{"formula": "cobalt sulfarsenide", "sg": "#31", "xc": "CHGNet 0.3.0 (machine-learned potential)", "min. optical phonon freq. at Γ (imag. as negative) [cm^-1]": 103.8}
{"formula": "ordered AuAl0.5In0.5O2", "sg": "#166", "xc": "PET-OMat-S (machine-learned potential)", "min. optical phonon freq. at Γ (imag. as negative) [cm^-1]": 44.04}
{"formula": "stannite Cu2CdSnS4", "sg": "I-42m", "case": "+1.2% uniaxial strain along [001]", "xc": "PET-OMAD-S (machine-learned potential)", "min. optical phonon freq. at Γ (imag. as negative) [cm^-1]": 61.20}
{"formula": "AlB2N3", "sg": "#156", "case": "(11-20) in-plane biaxial strain of +2%", "xc": "r²SCAN", "min. optical phonon freq. at Γ (imag. as negative) [cm^-1]": 247.2, "average κL at 300 K [W/mK]": 72.98, "phonon thermal conductivity κph in the plane normal to c at 300 K [W/mK]": 79.54, "c-axis phonon thermal conductivity κph at T = 300 K [W/mK]": 59.86, "isotopically pure lattice thermal conductivity κ_pure at 300 K, averaged over x, y and z [W/mK]": 76.69}